crystal  symmetry  theory  result
K<sub>2</sub>Mg<sub>3</sub>GeAs<sub>4</sub>  C222  r²SCAN+rVV10  hole mass (along b) 0.37 m_e; hole mass (along a) 0.93 m_e; hole mass (along c) 1.1 m_e
GdV6Sn6  P6/mmm  DFT-r2SCAN  percent change of axes for 1 percent of volume (a) 0.38; percent change of axes for 1 percent of volume (c) 0.24
CdO  Fm-3m  optB88-vdW  density of states within about 0.4 eV of the Fermi level 0.321 states/eV per atom; shear modulus (Hill average) 59.01 GPa; Young's modulus (Hill average) 156.4 GPa; Poisson's ratio (Hill average) 0.326; longitudinal speed of sound in a polycrystal 5.324 km/s; transverse speed of sound in a polycrystal 2.708 km/s
La<sub>3</sub>IrO<sub>7</sub>  Cmcm  DFT-r2SCAN  cohesive energy with spin-orbit coupling 6.31 eV/atom